First-principles data

We ran r2SCAN on orthorhombic intermetallic Ba2RhIr in Amm2 and found that its σ_abs/V for a small spherical nanoparticle in water at λ = 400–700 nm is 12 μm²/μm³ and its σ_abs/V for a small spherical nanoparticle in water at λ = 700–1350 nm is 5.1 μm²/μm³.
We ran r2SCAN+rVV10 on tetragonal C10H6Cl6CoN2 in P-4b2 and found that its spacing between the uppermost valence band and the next one of like spin is 0.00 eV.
When orthorhombic potassium gadolinium copper selenide KGd2CuSe4 in Cmcm is calculated with r2SCAN+rVV10, the Cu 3d-band center vs. VBM (occupied states) is -1.84 eV, the number of 4p electrons per selenium atom in filled states is 4.8 and the Se 4p-band center vs. VBM (occupied states) is -2.65 eV.
We ran r2SCAN on Zr4GaC3 in P63/mmc and found that its imaginary part of the interband dielectric function at 0.5 eV is 33, its imaginary part of the interband dielectric function at 0.75 eV is 27, its imaginary part of the interband dielectric function at 1 eV is 25, its imaginary part of the interband dielectric function at 1.25 eV is 20, its imaginary part of the interband dielectric function at 1.5 eV is 21 and its imaginary part of the interband dielectric function at 2 eV is 17.
We ran r2SCAN+rVV10 on hexagonal copper indium antimonide CuIn6Sb2 in P-62m (remark: elastically unstable) and found that its elastic constant C11 is 57.8 GPa, its elastic constant C12 is 68.1 GPa, its elastic constant C13 is 38.7 GPa, its elastic constant C33 is 59.1 GPa and its elastic constant C44 is 8.9 GPa.
When tetragonal intermetallic PtNiRu2 in P4/mmm is calculated with PBEsol, the density of states within about 0.4 eV of the Fermi energy is 1.516 states/eV per atom and the highest phonon frequency at q = 0 for the cell used in the calculation is 254.0 1/cm.
We ran r2SCAN with HSE06's shift on amorphous silicon-antimony-tellurium-selenium (19 at.% Si, 43 at.% Sb, 10 at.% Te and 28 at.% Se) (remark: a learned potential made the glass) and found that its RI at 1550 nm is 4.191.
When AlAs0.375Sb0.625/In0.5625Ga0.4375As on InP(001) is calculated with HSE06+SOC, the ΔEc (In0.5625Ga0.4375As relative to AlAs0.375Sb0.625) is -0.922 eV, the ΔEv (AlAs0.375Sb0.625 relative to In0.5625Ga0.4375As) is 0.110 eV, the theoretical energy gap of AlAs0.375Sb0.625 is 1.414 eV and the theoretical energy gap of In0.5625Ga0.4375As is 0.601 eV.
When HoGa3 in P63/mmc is calculated with r2SCAN, the imaginary part of the interband dielectric function at 0.5 eV is 143, the imaginary part of the interband dielectric function at 0.75 eV is 91, the imaginary part of the interband dielectric function at 1 eV is 61, the imaginary part of the interband dielectric function at 1.25 eV is 44, the imaginary part of the interband dielectric function at 1.5 eV is 43 and the imaginary part of the interband dielectric function at 2 eV is 32.
When orthorhombic intermetallic Ca3Au9Sn2 in Immm is calculated with r2SCAN, the density of electronic states at εF is 0.34 per eV per atom.
When tetragonal intermetallic La5Co2Sn in I4/mcm is calculated with r2SCAN, the Fermi-level DOS projected onto La 5d orbitals (per eV per La atom) is 0.57, the Fermi-level DOS projected onto La 4f orbitals (per eV per La atom) is 0.075, the Fermi-level DOS projected onto Co 3d orbitals (per eV per Co atom) is 0.39, the Fermi-level DOS projected onto Sn 5s orbitals (per eV per Sn atom) is 0.026 and the Fermi-level DOS projected onto Sn 5p orbitals (per eV per Sn atom) is 0.24.
When fluorite-type radium fluoride is calculated with r2SCAN, the E_form is -4.07 eV/atom.
When triclinic intermetallic Pd3Sn4 in P-1 is calculated with r2SCAN+rVV10, the density of states within about 0.4 eV of the Fermi energy is 0.360 states/eV per atom.
We ran PBEsol on CaBeAsH in P3m1 and found that its theoretical minimum vertical band gap is 1.953 eV.
When monoclinic copper aluminum sulfide Cu2AlS3 in Cc is calculated with r2SCAN, the E_form is -0.75 eV/atom.
When tetragonal cadmium palladium platinum germanide CdPdPtGe2 in I-4m2 is calculated with HSE06, the volume per atom is 18.4 A^3/atom.
We ran r2SCAN+U on triclinic bismuth iron palladium oxide Bi2FePd3O8 in P-1 (at 600 kelvin) (remark: metallic, and in good metals electrons carry most of the heat; the lattice part leaves out scattering by electrons, so may be too high) and found that its κL ∥ a (within one 100 nm grain) is 1.5 W/mK, its b-axis lattice thermal conductivity of a single 100 nm grain is 2.1 W/mK and its grain-interior phonon thermal conductivity parallel to c at 100 nm grain size is 1.9 W/mK.
When migration of the C interstitial in scandium oxide (bixbyite, q=+4) is calculated with r2SCAN (remark: this method missed its lab check), the 3D migration barrier is 1.92 eV.
We ran SOGGA on trigonal beryllium strontium arsenide Be2SrAs2 in P-3m1 and found that its volume per atom is 18.6 A^3/atom.
When hexagonal intermetallic La2YCu6 in P6/mmm is calculated with r2SCAN, the hyperbolic bandwidth is 0.00 eV and the average imaginary part of the interband relative permittivity (800–2500 nm) is 45.
When cubic FeNi3(110) on SiC(110) [F-43m] is calculated with r2SCAN+rVV10 with HSE06 band edges (remark: this method failed a lab check: a barrier's change between two metals on one substrate), the electron injection barrier is 0.86 eV and the hole injection barrier is 1.36 eV.
When tetragonal SrAlGeF in P4/nmm (at 300 kelvin) is calculated with r2SCAN, the cubic-to-harmonic force ratio in percent at classical thermal displacements is 20, the four-phonon scattering as a percentage of all scattering of heat-carrying phonons is 8 and the wave-like tunneling share of κL in percent is 2.
When monoclinic rubidium thallium neptunium sulfide Rb2TlNpS4 in P2/m is calculated with r2SCAN+rVV10, the energy above the hull (EAH) is 70 meV/atom, the energy of cohesion is 3.98 eV/atom, the density is 5.28 g/cm³ and the ΔHf (incl. SOC) is -1.314 eV/atom.
We ran r2SCAN on cubic barium hafnium tantalum oxide Ba2HfTaO6 in Fm-3m and found that its density is 8.59 g/cm³, its formation energy ΔEcp relative to the most competing phases is 37 meV/atom, its energy of cohesion is 6.93 eV/atom and its D(EF) is 0.21 per eV per atom.